Computed values

According to r2SCAN, AuFeZr4 (#124) has a largest sphere-integrated spin magnetisation of 1.28 Bohr magnetons.

At the r2SCAN with spin–orbit coupling level, n-type conduction in Al3InSb4 (#215) (remark: The undoped crystal's own electrons and holes change the coefficient by 10 μV/K or more up to 10¹⁸ per cm³ at 900 K, and the second set's often at heavier doping and lower temperature too. Those values hang on the gap, and on giving electrons and holes the same relaxation time. r2SCAN usually makes a gap too narrow. HSE06 gives these bands a gap of 1.27 eV) shows a Seebeck coefficient α for a doping density of 1e+18/cm³ at 900 K of -579 μV K⁻¹, a Seebeck coefficient α for a doping density of 1e+19/cm³ at 900 K of -397 μV K⁻¹, a Seebeck coefficient α for a doping density of 1e+20/cm³ at 900 K of -236 μV K⁻¹ and a Seebeck coefficient α for a doping density of 1e+21/cm³ at 900 K of -136 μV K⁻¹.

According to r2SCAN, PtNi2Si2 (#127) has a ⟨q_Bader⟩(Ni) of -0.23 e, a ⟨q_Bader⟩(Pt) of -0.83 e and a ⟨q_Bader⟩(Si) of 0.65 e.

At the r2SCAN level, the point defect Ag_i in a-Sc40O60 (mean over sites) (remark: the same calculation in HSE06 failed its lab check; a learned potential made the glass) shows a (+2/+3) level relative to the valence band maximum of 0.70 eV, a (+1/+2) level relative to the valence band maximum of 0.48 eV, a (0/+1) level relative to the valence band maximum of 3.48 eV, an acceptor ionization energy (-1/0) of 3.06 eV, a (+1/+3) level relative to the valence band maximum of 0.59 eV and a (-1/+1) level relative to the valence band maximum of 3.27 eV.